Computed values

r²SCAN run on orthorhombic Y3Co2Ga3 (No. 63) finished: number of 4d electrons per yttrium atom in filled states = 2.1, mean energy of the filled yttrium 4d states measured from the Fermi level = -2.01 eV, number of 3d electrons per cobalt atom in filled states = 7.8, mean energy of the filled cobalt 3d states measured from the Fermi level = -2.02 eV, number of 4s electrons per gallium atom in filled states = 1.2, mean energy of the filled gallium 4s states measured from the Fermi level = -6.58 eV
r²SCAN run on YHfIn (P4/nmm) finished: number of 4d electrons per yttrium atom in filled states = 1.9, mean energy of the filled yttrium 4d states measured from the Fermi level = -1.37 eV, number of 5d electrons per hafnium atom in filled states = 3.0, mean energy of the filled hafnium 5d states measured from the Fermi level = -1.26 eV, number of 5s electrons per indium atom in filled states = 1.2, mean energy of the filled indium 5s states measured from the Fermi level = -5.67 eV
r²SCAN run on pyrochlore Tm2Sn2O7 finished: number of 5d electrons per thulium atom in filled states = 1.1, occupied Tm 5d band center relative to the valence band maximum = -2.60 eV, number of 5s electrons per tin atom in filled states = 0.6, occupied Sn 5s band center relative to the valence band maximum = -6.26 eV, number of 5p electrons per tin atom in filled states = 0.9, occupied Sn 5p band center relative to the valence band maximum = -3.73 eV
r2SCAN+rVV10 run on AgIn5Se4S4 (P-42m) finished: number of 4d electrons per silver atom in filled states = 9.8, occupied Ag 4d band center relative to the valence band maximum = -3.04 eV, number of 5s electrons per indium atom in filled states = 1.0, occupied In 5s band center relative to the valence band maximum = -6.68 eV, number of 5p electrons per indium atom in filled states = 1.5, number of 4p electrons per selenium atom in filled states = 4.6
r²SCAN run on Mg3Pt3CuZn2 (P-62m) finished: number of 5d electrons per platinum atom in filled states = 9.3, mean energy of the filled platinum 5d states measured from the Fermi level = -3.47 eV, number of 3d electrons per copper atom in filled states = 9.9, mean energy of the filled copper 3d states measured from the Fermi level = -3.22 eV, number of 3d electrons per zinc atom in filled states = 10, mean energy of the filled zinc 3d states measured from the Fermi level = -7.61 eV
r²SCAN run on cubic MgCoRuGe (No. 216) finished: number of 3d electrons per cobalt atom in filled states = 8.0, mean energy of the filled cobalt 3d states measured from the Fermi level = -1.60 eV, number of 4d electrons per ruthenium atom in filled states = 7.8, mean energy of the filled ruthenium 4d states measured from the Fermi level = -2.21 eV, number of 4s electrons per germanium atom in filled states = 1.4, mean energy of the filled germanium 4s states measured from the Fermi level = -9.74 eV
r2SCAN+U run on orthorhombic RbBaMnO4 (No. 62) finished: number of 2p electrons per oxygen atom in filled states = 5.0, occupied O 2p band center relative to the valence band maximum = -2.91 eV
r2SCAN+rVV10 run on rhombohedral AgHg2I (No. 160) finished: number of 4d electrons per silver atom in filled states = 9.9, occupied Ag 4d band center relative to the valence band maximum = -4.78 eV, number of 5d electrons per mercury atom in filled states = 10, occupied Hg 5d band center relative to the valence band maximum = -7.23 eV, number of 5p electrons per iodine atom in filled states = 5.5, occupied I 5p band center relative to the valence band maximum = -3.78 eV
r2SCAN+rVV10 run on tetragonal Rb2BaNp2S7 (No. 139) finished: number of 4p electrons per rubidium atom in filled states = 6.0, occupied Rb 4p band center relative to the valence band maximum = -10.46 eV, number of 5p electrons per barium atom in filled states = 6.0, occupied Ba 5p band center relative to the valence band maximum = -13.04 eV, number of 6d electrons per neptunium atom in filled states = 2.7, number of 5f electrons per neptunium atom in filled states = 3.9
r²SCAN run on orthorhombic Sc2MgN (No. 63) finished: number of 3d electrons per scandium atom in filled states = 1.8, mean energy of the filled scandium 3d states measured from the Fermi level = -2.04 eV, number of 2p electrons per nitrogen atom in filled states = 4.2, mean energy of the filled nitrogen 2p states measured from the Fermi level = -4.15 eV
r²SCAN run on orthorhombic Cr2GeN (No. 63) finished: number of 2p electrons per nitrogen atom in filled states = 4.2, mean energy of the filled nitrogen 2p states measured from the Fermi level = -5.65 eV
r2SCAN+rVV10 run on monoclinic NbNi2TeSe2 (No. 11) finished: number of 3d electrons per nickel atom in filled states = 8.9, mean energy of the filled nickel 3d states measured from the Fermi level = -1.90 eV, number of 4d electrons per niobium atom in filled states = 4.2, mean energy of the filled niobium 4d states measured from the Fermi level = -3.07 eV, number of 5s electrons per tellurium atom in filled states = 1.8, mean energy of the filled tellurium 5s states measured from the Fermi level = -11.62 eV